First-principles data

* Ba3Nb2O7(O2) [P1]: r2SCAN total magnetic moment 0.00 μB/formula unit
* SnAlV₄ [P4/mmm]: r2SCAN total magnetic moment 0.00 μB/formula unit
* Hf5Au10Zn3In2 [I4/mmm]: r2SCAN total magnetic moment 0.00 μB/formula unit
* La4Pd3Pb4 [R3]: r2SCAN total magnetic moment 0.00 μB/formula unit
* RbCuO2 [Cmcm]: r²SCAN+U total magnetic moment 0.00 μB/formula unit
* Pb₂BO₃I [P321]: r²SCAN+rVV10 total magnetic moment 0.00 μB/formula unit
* RuVP₂ [Pmc2₁]: r2SCAN total magnetic moment 0.00 μB/formula unit
* Cr₂GeC MAX phase [P6₃/mmc]: optB86b-vdW (remark: in its own antiferromagnetic order) total magnetic moment 0.00 μB/formula unit